Calculated properties

At the r2SCAN+D3(BJ)-ATM level, Nb5RuGe2 [P-4m2] shows a unit cell volume of 129.3 Å³ and a number of formula units Z of 1.

At the r2SCAN level, NaLa(O2)2 [Pc] shows a unit cell volume (Z = 4) of 313.7 Å³ and a volume per atom of 13.07 Å³.

At the revTPSS level, HfRuGe [P-6m2] shows a unit cell volume (3 atoms) of 48.47 Å³.

At the r2SCAN level, CaC2-type LuC2 shows a unit cell volume (6 atoms) of 76.20 Å³.

According to PBE, HoCo5Ga [Pnma] has a unit cell volume of 376.0 Å³, a number of atoms in the cell of 28 and a volume per atom of 13.43 Å³.

According to r2SCAN+D3(BJ)-ATM, AsP3O4F4 [P1] has a unit cell volume (Z = 1) of 191.6 Å³.

According to r2SCAN+rVV10, Na2AgPaSe4 [P2/m] has a unit cell volume (Z = 1) of 195.4 Å³.

At the CHGNet 0.3.0 (machine-learned potential) level, CsCl-type MnNi shows a unit cell volume of 24.79 Å³ and a number of atoms in the cell of 2.

According to r2SCAN, Ba3CoIr2O9 [P63/mmc] has a unit cell volume (Z = 2) of 404.7 Å³.

At the PBE level, Sr3GeSe [P3m1] shows a unit cell volume (5 atoms) of 180.7 Å³.

According to PBEsol, MoB4 [Immm] has a unit cell volume (Z = 2) of 83.79 Å³.

At the LDA level, BaLaSn2O6 [Fm-3m] shows a unit cell volume (Z = 4) of 557.1 Å³.

According to BLYP, rocksalt InN [Fm-3m] has a unit cell volume of 108.7 Å³ and a number of atoms in the cell of 8.

According to PET-MAD-S 1.6 (machine-learned potential), PbPdS2 [Imma] has a unit cell volume (Z = 4) of 360.6 Å³ and a volume per atom of 22.54 Å³.

According to OFR2, TaRu3 [I4/mmm] has a unit cell volume of 115.5 Å³, a number of formula units Z of 2 and a volume per atom of 14.44 Å³.

According to r2SCAN, hexagonal WC [P-6m2] has a unit cell volume (Z = 1) of 20.83 Å³ and a volume per atom of 10.41 Å³.

At the r2SCAN level, Ca2Pt2Hg [C2/c] shows a unit cell volume of 445.0 Å³ and a number of formula units Z of 4.

At the SevenNet-l3i5 (machine-learned potential) level, AgHg2InSe4 [I-42m] shows a unit cell volume of 480.5 Å³ and a number of atoms in the cell of 16.

According to r2SCAN, ZrHfMoN3 [I4mm] has a unit cell volume of 135.9 Å³, a number of atoms in the cell of 12 and a volume per atom of 11.33 Å³.

According to r2SCAN+rVV10, UReO6 [P4/mmm] has a unit cell volume of 124.0 Å³ and a number of atoms in the cell of 8.

According to r2SCAN+rVV10, K2SrAsS4 [P1] has a unit cell volume (16 atoms) of 450.2 Å³ and a volume per atom of 28.14 Å³.

At the PET-MAD-S 1.6 (machine-learned potential) level, Rb4SnS4 [P-43m] shows a unit cell volume of 306.5 Å³, a number of formula units Z of 1 and a volume per atom of 34.06 Å³.

According to HSE06, La2CoRh2Ni [C2/m] has a unit cell volume of 205.5 Å³ and a number of formula units Z of 2.

According to HSE06, KRhTe2 [C2/m] has a unit cell volume (8 atoms) of 223.8 Å³.

At the r2SCAN level, Ba2SH2 [P-3m1] shows a unit cell volume of 129.4 Å³ and a number of atoms in the cell of 5.

At the PBE level, rocksalt LiCl [Fm-3m] shows a unit cell volume of 137.4 Å³ and a number of formula units Z of 4.

At the HSEsol level, Ba2SrScTi2O9 [P-3m1] shows a unit cell volume of 189.7 Å³, a number of formula units Z of 1 and a volume per atom of 12.64 Å³.

At the r2SCAN+SOC level, Ni8AuInSn2 [P3m1] shows a unit cell volume (Z = 1) of 161.0 Å³ and a volume per atom of 13.42 Å³.

At the PBEsol level, ReRuRhGe [F-43m] shows a unit cell volume of 225.8 Å³ and a number of formula units Z of 4.

At the BLYP level, HgTe [F-43m] shows a unit cell volume of 321.3 Å³, a number of atoms in the cell of 8 and a volume per atom of 40.16 Å³.

At the r2SCAN level, Pt3C [R-3m] shows a unit cell volume (hexagonal axes) of 318.5 Å³ and a number of formula units Z of 6.

At the r2SCAN+rVV10 level, Ni2Ga2Se5 [P-3m1] shows a unit cell volume of 183.0 Å³ and a number of atoms in the cell of 9.